Computed values

crystal; symmetry; theory; remark; result
HfNBr; Pmmn; HSE06; -; "volume of the conventional unit cell 140.2 Å³; number of formula units Z 2; volume per atom 23.36 Å³"
Ru3As2; Pm; r2SCAN+rVV10; -; "volume of the conventional unit cell 1220 Å³; number of atoms in the cell 80; volume per atom 15.25 Å³"
Sc2SeS; R-3m; r2SCAN; -; cell volume V (hexagonal axes, 12 atoms) 228.2 Å³
SrFeO(BO3); Pnma; r2SCAN+U+rVV10; -; "unit cell volume 328.4 Å³; number of formula units Z 4"
Ti3Nb3Al2C4; P3m1; PBE; -; unit cell volume (12 atoms) 157.7 Å³
Si2CGe; P3m1; WC; -; "cell volume 61.14 Å³; number of formula units Z 1"
ScRuZn5; P4/mmm; MS-PBEl; doubtful: the differences between the cells may be largely numerical noise or rounding; cell volume V (Z = 1) 117.6 Å³
Fe3Pt4Al; Pmmm; r2SCAN; -; "unit cell volume 112.2 Å³; number of formula units Z 1; volume per atom 14.03 Å³"
Zr3Rh4Ge4; Immm; r2SCAN; -; cell volume (Z = 2) 363.0 Å³
Cs2KLuH6; Fm-3m; r2SCAN; -; "unit cell volume 856.4 Å³; number of atoms in the cell 40"
Ni5SbTe2; I4/mmm; r2SCAN+rVV10; -; unit cell volume (16 atoms) 270.1 Å³
AuGaTeSe; P4mm; SevenNet-l3i5 (machine-learned potential); -; "cell volume V (8 atoms) 188.6 Å³; volume per atom 23.57 Å³"
Mn3O4(OH)2; C2/m; r2SCAN+U+rVV10; -; "unit cell volume (22 atoms) 194.3 Å³; volume per atom 8.830 Å³"
Ga4Al2AsSb5; C2; r2SCAN; -; volume of the unit cell (Z = 2) 669.9 Å³
ScP5O14; Pnma; r2SCAN; -; "cell volume V 956.0 Å³; number of atoms in the cell 80; volume per atom 11.95 Å³"
NaGaSe2; I-42d; TM; -; "volume of the conventional unit cell 406.0 Å³; number of atoms in the cell 16; volume per atom 25.38 Å³"
CoNiGe; P63/mmc; r2SCAN; -; "unit cell volume 69.06 Å³; number of formula units Z 2"
ErAgSi; P-62m; PBEsol; -; unit cell volume (9 atoms) 172.7 Å³
Ba3InN; Pm-3m; r2SCAN; -; "unit cell volume 173.8 Å³; number of atoms in the cell 5"
GaAlP2; P3m1; PBE; -; "conventional cell volume 83.49 Å³; number of formula units Z 1"
C20H18N2O8; P-1; r2SCAN+rVV10; -; "volume of the conventional unit cell (Z = 1) 429.6 Å³; volume per atom 8.950 Å³"
Pd6AgAlGa; Fmm2; SCAN+rVV10; -; cell volume (Z = 4) 525.4 Å³
Na3AlP2; Ibam; r2SCAN+rVV10; -; "unit cell volume (Z = 4) 527.8 Å³; volume per atom 21.99 Å³"
Fe19Si12O48; P-1; r2SCAN+U+rVV10; -; "unit cell volume 861.1 Å³; number of formula units Z 1"
TiOsIrGa; F-43m; r2SCAN; -; "unit cell volume 226.2 Å³; number of atoms in the cell 16"
Co2NiAs; I-4; PBE; -; "unit cell volume 383.0 Å³; number of atoms in the cell 32; volume per atom 11.97 Å³"
V2CoNi6; Fmmm; r2SCAN; -; "cell volume V (36 atoms) 393.8 Å³; volume per atom 10.94 Å³"
LiTb2Pd5; I4/mmm; r2SCAN; -; "unit cell volume 274.1 Å³; number of formula units Z 2"
NaLaHf2O6; I-42m; BLYP; -; conventional cell volume (Z = 2) 279.6 Å³
antifluorite K2Te; -; B3LYP; -; "volume of the unit cell (Z = 4) 568.1 Å³; volume per atom 47.34 Å³"
PbTe2; Pnnm; HSE06; -; "unit cell volume 236.7 Å³; number of atoms in the cell 6; volume per atom 39.45 Å³"
NbRuRhGa; P4mm; r2SCAN+D3(BJ); -; "cell volume 57.84 Å³; number of formula units Z 1"